Computed values

1. monoclinic SrNb2O6(101)/TiO2(101) (P42/mnm) interface: r²SCAN+rVV10 with HSE06 band edges Ev(SrNb2O6) - Ev(TiO2) -1.10 eV, Ec(SrNb2O6) - Ec(TiO2) 0.0356 eV
2. cupric molybdate (CuMoO4) (P-1), at 600 K: r2SCAN phonon frequency below which 50% of the heat is carried for a grain size of 100 nm 72 cm⁻¹, phonon frequency below which 90% of the heat is carried for a grain size of 100 nm 318 cm⁻¹
3. Sc5Al2Bi2 (Cmce): r2SCAN electric field gradient (EFG) Vzz at aluminum nuclei 1.05 ×10²¹ V/m², Al-site field-gradient asymmetry parameter 0.44, unsigned quadrupole coupling constant (QCC) of Al 3.73 MHz, highest-frequency Al NQR line 1.08 MHz, electric field gradient (EFG) Vzz at bismuth nuclei 4.98 ×10²¹ V/m², Bi-site field-gradient asymmetry parameter 0.00
4. Sr2ZnSe3O9 (P-1): r2SCAN me* (3° from [100]) 2.6 m_e, me* at 6° from the (010) plane normal 4.3 m_e, electron effective mass in a direction tilted 19 degrees from the c axis 11 m_e
5. Ni9MoSc2 (P4/mmm): r2SCAN average volume per atom 12.1 Å³/atom
6. Al2Mg6La (P4/mmm): HSE06 average volume per atom 23.4 Å³/atom
7. ZnBa2Si2O7 (C2/c): revPBE ΔHf -2.60 eV atom⁻¹
8. SbTe2 (P-3m1): r²SCAN+D4 net spin moment 0.00 Bohr magnetons per atom
9. TaTiN (P3m1): r2SCAN a-axis resistivity at 300 K 23 μΩ·cm, resistivity parallel to c at 300 K 15 μΩ·cm
10. C8H22I4N2Pb (P21/c): r²SCAN+rVV10 band gap pressure coefficient -46.1 meV/GPa, computed V(dE_g/dV) 0.55 eV, computed direct-gap volume deformation potential aV 0.55 eV, K 12.0 GPa
11. VRbOCl4 (C2): r²SCAN+rVV10 shifted to the HSE06 gap computed absorption onset relative to the band gap 0.05 eV, direct optical absorption onset E_onset at 10 μm⁻¹ 2.97 eV, linear absorption coefficient (direct transitions, 589 nm) 0.00 per μm, ideal solar cell efficiency for a 0.5 μm thick absorber with direct absorption only 10.3 %
12. silicon tetrahydride (SiH4) (I-43m), at 1 GPa: mBEEF reciprocal of the direction-averaged inverse hole effective mass 1.202 m_e